Calculated properties

DFT-PBEsol run on BGaNP [P3m1, trigonal] finished: unit cell volume = 46.81 Å³, number of formula units Z = 1, volume per atom = 11.70 Å³
SevenNet-0 (machine-learned potential) run on Sc2InAlO6 [P-6m2] finished: unit cell volume = 120.5 Å³, number of formula units Z = 1
DFT-PBE run on LiHTaNbO6 [R3] finished: unit cell volume (hexagonal axes) = 296.0 Å³, number of formula units Z = 3
DFT-HSE06 run on carobbiite (FK) finished: unit cell volume (8 atoms) = 154.8 Å³
HSE12s run on FeNSr [P4/nmm, tetragonal] finished: unit cell volume = 113.2 Å³, number of formula units Z = 2, volume per atom = 18.87 Å³
r²SCAN+rVV10 run on Cl4Cs6F30OReTa5 [P1, triclinic] finished: unit cell volume = 898.2 Å³, number of atoms in the cell = 47
r²SCAN+rVV10 run on CaCl5CsTl2 [Immm, orthorhombic] finished: unit cell volume (18 atoms) = 593.8 Å³, volume per atom = 32.99 Å³
MACE-MPA-0+D3(BJ) (machine-learned potential) run on N4NbO2Sc2Ta [Amm2, orthorhombic] finished: unit cell volume = 324.2 Å³, number of atoms in the cell = 20
DFT-PBEsol run on AlInN4Sc2 [P4/mmm, tetragonal] finished: unit cell volume = 87.91 Å³, number of formula units Z = 1
DFT-HSE06 run on Au3NaTe2 [P-3m1, trigonal] finished: unit cell volume (6 atoms) = 191.9 Å³, volume per atom = 31.98 Å³
r²SCAN+U run on BaV10O15 [Cmce] finished: unit cell volume = 1124 Å³, number of atoms in the cell = 104
DFT-r2SCAN run on Ga9MgY2 [P4/mmm, tetragonal] finished: unit cell volume = 224.4 Å³, number of atoms in the cell = 12
r²SCAN+U run on K3MoF6 [Fm-3m] finished: unit cell volume (40 atoms) = 734.4 Å³
GFN1-xTB (tight binding) run on In3GaNAs3 [Pmm2] finished: unit cell volume (Z = 1) = 184.8 Å³
DFT-PBE run on CoSn3Ti5 [P6_3/mcm, hexagonal] finished: unit cell volume (18 atoms) = 321.1 Å³
DFT-PBE run on C2Hf2NZr [P3m1, trigonal] finished: unit cell volume (6 atoms) = 74.68 Å³, volume per atom = 12.45 Å³
DFT-r2SCAN run on FeGa2Rh4Sc [P4/mmm, tetragonal] finished: unit cell volume (8 atoms) = 112.6 Å³
DFT-r2SCAN run on Hf2Te [P63/mmc] finished: unit cell volume = 141.0 Å³, number of formula units Z = 2, volume per atom = 23.50 Å³
DFT-PBEsol run on Pb2FeNbO6 [P4/mmm] (remark: doubtful) finished: unit cell volume = 123.7 Å³, number of atoms in the cell = 10
PET-OMat-S (machine-learned potential) run on EuSn3 [P4/mmm] finished: unit cell volume = 109.6 Å³, number of formula units Z = 1, volume per atom = 27.40 Å³
r²SCAN+U run on Ba3Fe3La2O12 [P1, triclinic] finished: unit cell volume = 293.0 Å³, number of formula units Z = 1
DFT-r2SCAN run on Co3Ge [P6_3/mmc, hexagonal] finished: unit cell volume (8 atoms) = 90.24 Å³
PBE+D3 run on langbeinite-type Cd2O12S3Tl2 (remark: D3 may have made this false) finished: unit cell volume = 1172 Å³, number of formula units Z = 4
DFT-PBEsol run on CNb2Si [R-3m, rhombohedral] finished: unit cell volume (hexagonal axes, Z = 3) = 166.7 Å³
DFT-r2SCAN run on Hf16Ni31HgAl16 [Cm] finished: unit cell volume (128 atoms) = 1786 Å³
PET-OMat-S (machine-learned potential) run on Bi2HgSn [I-42d, tetragonal] finished: unit cell volume = 644.4 Å³, number of atoms in the cell = 16
MACE-MPA-0 (machine-learned potential) run on NbO5Ta [Cmcm, orthorhombic] finished: unit cell volume (28 atoms) = 540.5 Å³, volume per atom = 19.30 Å³
DFT-HSE06 run on CsCl-type AlPd finished: unit cell volume = 28.44 Å³, number of atoms in the cell = 2, volume per atom = 14.22 Å³
WC run on Ag2LaZn [R-3m, rhombohedral] finished: unit cell volume (hexagonal axes) = 263.5 Å³, number of formula units Z = 3, volume per atom = 21.96 Å³
r²SCAN+rVV10 run on hexagonal CsMgPO4·6H2O finished: unit cell volume = 481.5 Å³, number of formula units Z = 2
DFT-PBE run on Al2C4Ti3W3 [P3m1, trigonal] finished: unit cell volume = 150.1 Å³, number of formula units Z = 1
PET-OMAD-S (machine-learned potential) run on Ag7Ga [Pmmm, orthorhombic] finished: unit cell volume (8 atoms) = 132.1 Å³, volume per atom = 16.51 Å³